Calculated properties

According to r2SCAN, beta-Bi<sub>2</sub>Ti<sub>4</sub>O<sub>11</sub> has a mass density of 6.29 g/cm³, an energy above the lowest-energy combination of other phases of -2 meV atom⁻¹ and an energy of cohesion of 5.96 eV/atom. When Bi2Ti4O11 (C2/c) is measured, the density is 6.1 g/cm³ (single crystal, pycnometric). At the r2SCAN shifted to the HSE06 gap level, SrSnSiO<sub>5</sub> [C2/c, No. 15] shows a long-wavelength refractive index of 1.75, an optical dielectric constant of 3.05, a refractive index at 589 nm of 1.77, a double refraction at long wavelengths of 0.038, a Δn(589 nm) of 0.039 and a V-number of 57.